First-principles data

Cr2Si5O12 (C222); r2SCAN+U; density ρ 2.69 g/cm3; formation energy with respect to competing phases 72 meV/atom
Mo3SeS3 (R-3); r2SCAN; computed band gap 0.00 eV
rock-salt KBr (Fm-3m); r2SCAN; direction-averaged hole mass mh (harmonic mean) 1.410 mₑ
TlCaF3 (Imma); r2SCAN+rVV10; density ρ 5.87 g/cm3; formation energy with respect to competing phases 42 meV/atom; cohesion energy 4.73 eV per atom
Cu3ZnP2 (Pn-3m); a learned potential, quasi-harmonic to first order, on a structure that the potential relaxed and DFT didn't; MLIP-predicted CLTE at room temperature, averaged over the three axes 15.4 ppm/K; average linear CTE (300–1000 K, MLIP) 16.2 ppm/K; thermodynamic Grüneisen parameter at room temperature computed with a machine-learned interatomic potential 1.95; thermal pressure coefficient at room temperature from a machine-learning potential 5.23 MPa/K; αa(300 K) from a machine-learned interatomic potential 15.4 ppm/K; linear thermal expansion coefficient along the b axis at room temperature from a machine-learned potential 15.4 ppm/K
KAuS2 (P4/mbm); an optimally tuned hybrid with spin-orbit coupling; computed band gap 2.47 eV
Na3Ca2Ru2Si2 (I4/mmm); r2SCAN; computed band gap 0.00 eV
B2NAs (P-4m2), at p = 6 GPa; r2SCAN; average volume per atom 9.3 Å³ per atom